Within rVV10, a sheet of Ti2ZrMoSe8 [C2/m] (1 layer) is found to have a density of states within about 0.2 eV of the Fermi level of 0.418 states/eV per atom, a spin polarisation near the Fermi level of 18.95 % and a largest spin moment on one atom of 1.217 μB.
ZnMgSe2 [R3m, No. 160] was studied in PBEsol+U, where its lowest optical phonon at the zone centre (negative if imaginary) equals 51.01 cm⁻¹.
Within r2SCAN, GaAu4Ag3 [Immm, No. 71] is found to have a mean interband ε2 from 800 to 2500 nm of 35.
A magnesium monovacancy (V(Mg)) in corundum-type Nb2Mg4O9 (Wyckoff position 4d (1/3, 2/3, 0.02)) was studied in r2SCAN with HSE06 band edges, where its zero phonon line (electron capture at charge -1) equals 3.80 eV, its relaxation energy (electron capture at charge -1) equals 1.40 eV, its mean phonon energy (electron capture at charge -1) equals 59 meV, its lower bound on the Huang Rhys factor (electron capture at charge -1) equals 23.9, its classical barrier to nonradiative capture (electron capture at charge -1) equals 1.03 eV and its emission peak if radiative (electron capture at charge -1) equals 2.40 eV.
Ir4MnLa2As3 [P-4m2, No. 115] was studied in r2SCAN (remark: metallic, and in good metals electrons carry most of the heat), where its bulk over shear modulus equals 2.35, its longitudinal sound speed equals 4.61 km/s, its transverse sound speed equals 2.40 km/s, its mean sound speed equals 2.69 km/s, its Debye temperature equals 303 K and its minimum lattice thermal conductivity equals 0.75 W/(m K).
AuIr2Sc3 [P4/mmm, No. 123] was studied in r2SCAN, where its width of hyperbolic range equals 0.00 eV and its mean interband ε2 from 800 to 2500 nm equals 37.
Within HSE06, CdSnSCl2 [Cmcm] is found to have a calculated layer band gap of 3.92 eV.
Within r2SCAN, the 119Sn Mössbauer spectrum of La3CuSnS7 [P63] is found to have an isomer shift against CaSnO3 or SnO2 (Sn) of 1.32 mm/s, a quadrupole splitting (Sn) of 0.27 mm/s, a field gradient Vzz (Sn) of -3.29 ×10²¹ V/m² and a field gradient's asymmetry (Sn) of 0.00.
Within r2SCAN+rVV10, HfTa2Se4S2 [Pm] is found to have a shear modulus of 25.0 GPa, a Young's modulus of 63.3 GPa, a Poisson ratio of 0.27, a density of 7.59 g/cm³, a hydrostatic bulk modulus of 34.0 GPa and a universal anisotropy index of 6.8.
Within r2SCAN, AgPd3Zr2 [P4mm, No. 99] (remark: metallic, and in good metals electrons carry most of the heat) is found to have an electronic thermal conductivity by Wiedemann Franz at 300 K of 78 W/(m K), a bulk over shear modulus of 2.65, a longitudinal sound speed of 4.88 km/s, a transverse sound speed of 2.45 km/s, a mean sound speed of 2.75 km/s, a Debye temperature of 314 K and a minimum lattice thermal conductivity of 0.81 W/(m K).
Holes in ZnAlPS [R3m] was studied in HSE06 + spin-orbit coupling, where its Seebeck coefficient at 300 K (doping 1e+18 per cm³) equals 525 μV/K, its Seebeck coefficient at 300 K (doping 1e+19 per cm³) equals 332 μV/K, its Seebeck coefficient at 300 K (doping 1e+20 per cm³) equals 162 μV/K and its Seebeck coefficient at 300 K (doping 1e+21 per cm³) equals 46 μV/K.
Within r2SCAN, gadolinium monotelluride [Fm-3m, No. 225] is found to have a formation energy of -1.6 eV/atom.
Within r2SCAN, CsSbO2 [C2/c, No. 15] (remark: without LO-TO splitting) is found to have a highest zone-center phonon of 626 cm-1.
Within r2SCAN, AuGa on β-Ga2O3(100) is found to have an interface energy of 1.28 J/m².
orthorhombic SrZrO3(010) with a hexagonal Be(0001) overlayer was studied in r2SCAN+rVV10 (remark: this method failed a lab check: work of separation), where its work of separation equals 1.32 J/m².
ZnMnIrO6 [P-31c] (at 300 K) was studied in r2SCAN+U, where its lattice thermal conductivity within one 100 nm grain (a) equals 6.1 W/(m K), its lattice thermal conductivity within one 100 nm grain (b) equals 6.1 W/(m K) and its lattice thermal conductivity within one 100 nm grain (c) equals 3.5 W/(m K).
Within r2SCAN+U, VSe2O6 [P21/c, No. 14] is found to have an elastic constant (C44) of 52.3 GPa, an elastic constant (C55) of 31.8 GPa, an elastic constant (C66) of 16.1 GPa, an elastic constant (C15) of 4.5 GPa, an elastic constant (C25) of 3.9 GPa and an elastic constant (C35) of 5.0 GPa.
hafnium pyrophosphate [Pnnm, No. 58] was studied in r2SCAN, where its field gradient Vzz (Hf) equals 2.94 ×10²¹ V/m², its field gradient's asymmetry (Hf) equals 0.81, its quadrupole coupling size (Hf) equals 240 MHz, its highest NQR line (Hf) equals 47.7 MHz, its field gradient Vzz (P) equals 5.34 ×10²¹ V/m² and its field gradient's asymmetry (P) equals 0.05.
Within r2SCAN, Zn4Pd5La2 [Fmmm, No. 69] is found to have a mean Bader basin volume (La) of 22.7 Å³, a mean Bader basin volume (Pd) of 20.8 Å³ and a mean Bader basin volume (Zn) of 14.8 Å³.
Within HSE06 + spin-orbit coupling, Bi3Sr5F [I4/mcm, No. 140] is found to have a undoped conductivity over relaxation time (a, 300 K) of 0.38 ×10¹⁸ per Ω m s, a undoped conductivity over relaxation time (a, 600 K) of 1.0 ×10¹⁸ per Ω m s, a undoped conductivity over relaxation time (a, 900 K) of 2.1 ×10¹⁸ per Ω m s, a undoped conductivity over relaxation time (c, 300 K) of 0.14 ×10¹⁸ per Ω m s, a undoped conductivity over relaxation time (c, 600 K) of 0.57 ×10¹⁸ per Ω m s and a undoped conductivity over relaxation time (c, 900 K) of 1.2 ×10¹⁸ per Ω m s.
Dysprosium on the potassium site (Dy(K)) in ZrK2Ge2O7 [C2/c, No. 15] (at the defect's most favorable μ limit) was studied in r2SCAN with HSE06 band edges (remark: further charges may be stable), where its formation energy with Fermi level at valence band top (charge +2) equals -4.80 eV, its formation energy with Fermi level at valence band top (charge +1) equals -0.48 eV and its formation energy with Fermi level at valence band top (charge 0) equals 2.91 eV.
Hole-type charge carriers in ScBiSe3 [P21/m, No. 11] was studied in HSE06 + spin-orbit coupling, where its Seebeck coefficient at 300 K (doping 1e+18 per cm³) equals 471 μV/K, its Seebeck coefficient at 300 K (doping 1e+19 per cm³) equals 274 μV/K, its Seebeck coefficient at 300 K (doping 1e+20 per cm³) equals 91 μV/K and its Seebeck coefficient at 300 K (doping 1e+21 per cm³) equals 25 μV/K.
NaCl2 [C2/m, No. 12] was studied in r2SCAN, where its formation energy equals -1.4 eV/atom.
Within r2SCAN, a Heusler SnZrCo2(111) slab (terminated by a half layer of Zr, with Co beneath) is found to have an outer atoms move out from slab middle (Zr) of -0.17 Å.
Within PBEsol, neutral antisite platinum on the silicon sublattice (Pt(Si)) (next to 4 Mo and 2 Pt) in Pt2MoSi3 [Pmc21, No. 26] (24-atom simulation cell, with respect to the elemental phases) is found to have a formation energy of 2.7 eV.
Zn4HgSeTe4 [Cm, No. 8] ((001) in-plane biaxial strain of +0.75%) was studied in PET-OMAD-S (machine-learned potential), where its energy relative to the unstrained cell equals 0.621 meV/atom and its mean in-plane stress, positive in tension equals 0.454 GPa.
A neutral copper monovacancy (V(Cu)) in CuZr2Si4 [Cmcm, No. 63] (μ_Cu at the Cu-rich limit) was studied in r2SCAN, where its unrelaxed formation energy equals 1.59 eV and its change of net moment equals 0.0 μB.
Within r2SCAN+U, CoGeRuO6 [P-31c] (remark: may be too low, without LO-TO splitting) is found to have a highest phonon frequency of 674 cm-1.
IrPuRbO6 [C2/m, No. 12] was studied in r2SCAN+U, where its calculated band gap equals 0.0 eV.
Within HSE06, ScMnSr2O6 [Fm-3m, No. 225] is found to have a calculated gap of one spin of 4.43 eV.
Ca2ZnIn [P4/mmm] was studied in r2SCAN, where its width of hyperbolic range equals 0.00 eV and its mean interband ε2 from 800 to 2500 nm equals 37.
Within the study of a defect (r2SCAN, against HSE06's band edges), interstitial H in Ba3Sr9Bi4I4Br8 [C2] is found to have a defect's formation energy in mid-gap, under the growth that favours it of 1.20 eV.